Computed values

According to r²SCAN+U, MnTa₂O₆ (manganese(II) tantalate) (P4₂/mnm) (at T = 300 K) has a phonon thermal conductivity (κph) of 6.4 W/m-K, a phonon thermal conductivity of the isotopically pure crystal of 6.4 W/m-K, a lattice thermal conductivity at a grain size of 100 nm of 4.6 W/m-K, a lattice component of thermal diffusivity of 2.4 mm²/s, a heat capacity at constant volume (Cv) of 2.69 MJ/(m³ K) and an anharmonic phonon line width in % of frequency (heat-capacity-weighted average) of 3.1.